We ran VASP (PBEsol with hybrid band edges) on germanium containing 10^19.35 gallium atoms per cm³ and grown at 800 °C and found that its log10 p (cm^-3) is 19.35.
When Ge_(1−x)Si_x (x = 40%) doped with 10^19.6 cm⁻³ Ga and grown at 750 °C is calculated with VASP (PBEsol), the log10 p (cm^-3) is 19.60, the acceptor ionization energy is 0.0192 eV and the dopant supersaturation is -0.428 eV.
When ZnTe grown at 1000 °C (anion share 0.2) with P at a doping level of 10^16.75 cm⁻³ is calculated with our DFT code (r²SCAN), the log10 p (cm^-3) is 18.08, the log10 of the compensating charge density in cm⁻³ is 12.93 and the dopant supersaturation is -1.54 eV.
When beryllium-doped GaP with a dopant concentration of 10^18.95 cm⁻³, grown at 1000 °C with anion share 0.45 and a hydrogen partial pressure of 10^0 bar is calculated with our DFT code (r²SCAN), the log10 p (cm^-3) is 18.95, the acceptor ionization energy is 0.0392 eV, the log10 of the compensating charge density in cm⁻³ is 13.75 and the dopant supersaturation is -0.700 eV.
We ran our DFT code (r²SCAN) on WSe2, doped with 10^20.6 cm⁻³ Nb, grown at 800 °C with anion share 0.3 and found that its log10 p (cm^-3) is 20.60, its acceptor ionization energy is 0.0823 eV and its dopant supersaturation is -0.149 eV.
We ran VASP (PBEsol with hybrid band edges) on 4H-SiC, doped with 10^17.75 cm⁻³ Al, grown at 1550 °C with anion share 1 and 10^−1 bar of hydrogen (remark: hydrogen from H2 or its compound with the anion, whichever gives it the lower chemical potential) and found that its log10 p (cm^-3) is 15.72, its log10 of the compensating charge density in cm⁻³ is 13.29 and its dopant supersaturation is -1.06 eV.
We ran VASP (PBEsol with hybrid band edges) on CdTe, doped with 10^15.8 cm⁻³ As, grown at 700 °C with anion share 0.3 and found that its log10 p (cm^-3) is 15.88, its log10 of the compensating charge density in cm⁻³ is 14.41 and its dopant supersaturation is -0.800 eV.
We ran HSE (25% exact exchange in Si, 33% in Ge) defect energies with mass action on Ge_(1−x)Si_x (x = 1%) doped with 10^20.48 cm⁻³ Ga and grown at 750 °C and found that its log10 p (cm^-3) is 20.48.
We ran VASP (PBEsol with hybrid band edges) on AlAs–GaAs mixed crystal with 50% GaAs and Be impurities at a density of 10^20.7 cm⁻³ (growth conditions: 875 °C, anion share 1) and found that its log10 p (cm^-3) is 19.60, its log₁₀(solubility/cm⁻³) is 19.51 and its dopant supersaturation is 0.322 eV.
We ran VASP (PBEsol with hybrid band edges) on a crystal of CuGaSe2 grown at anion share 1, copper share 0.7 and a temperature of 550 °C, with magnesium doping of 10^18.5 per cm³ and found that its log10 p (cm^-3) is 17.32.
When silicon containing 10^19.55 boron atoms per cm³ and grown at 650 °C is calculated with VASP (PBEsol), the log10 p (cm^-3) is 19.55, the acceptor ionization energy is 0.0263 eV, the log₁₀(solubility/cm⁻³) is 18.98 and the dopant supersaturation is 0.130 eV.
We ran VASP (PBEsol) on MoS2 grown at 1100 °C (anion share 0.7) with Nb at a doping level of 10^20.7 cm⁻³ and found that its log10 p (cm^-3) is 20.70, its log₁₀(solubility/cm⁻³) is 20.90 and its dopant supersaturation is -0.155 eV.